First-principles data

* Co$_4$Al$_3$Ga in Im$\bar{3}$m, No. 229: DFT-PBE unit cell volume 186.9 Å³, number of formula units Z 2, volume per atom 11.68 Å³
* Zr$_6$Bi$_2$SbO$_6$ in Fmmm, No. 69: DFT (r2SCAN) unit cell volume 967.9 Å³, number of formula units Z 4, volume per atom 16.13 Å³
* PbCd$_4$Se$_2$Te$_3$ in I$\bar{4}$m2, No. 119: MS0 conventional cell volume (20 atoms) 689.3 Å³, volume per atom 34.46 Å³
* MgZn$_4$STe$_4$ in I$\bar{4}$, No. 82: MACE-MPA-0 (machine-learned potential) cell volume V (20 atoms) 570.3 Å³, volume per atom 28.52 Å³
* fcc Sn: DFT (r2SCAN) unit cell volume 109.7 Å³, number of atoms in the cell 4
* NaInSe$_2$ in R$\bar{3}$m, No. 166: r²SCAN+rVV10 cell volume (hexagonal axes) 283.8 Å³, number of atoms in the cell 12, volume per atom 23.65 Å³
* RhNbO$_4$ in I4$_1$md, No. 109: DFT (r2SCAN) unit cell volume (24 atoms) 269.0 Å³
* Sr$_2$NiWO$_6$ in P4/mcc, No. 124: CHGNet 0.3.0 (machine-learned potential) (remark: not the ground state) unit cell volume (20 atoms) 257.8 Å³
* MgZn$_7$S$_5$Se$_3$ in P3m1, No. 156: DFT (r2SCAN) cell volume V 337.7 Å³, number of formula units Z 1
* Sr$_2$NiFe$_2$N$_3$ in C2/c, No. 15: DFT-PBE conventional cell volume 476.2 Å³, number of formula units Z 4
* Ni5Pd2Cu in P4/mmm: DFT-PBEsol conventional cell volume 93.12 Å³, number of atoms in the cell 8, volume per atom 11.64 Å³
* Ti$_5$AlSn$_3$ in Pnma, No. 62: DFT (r2SCAN) cell volume 680.0 Å³, number of formula units Z 4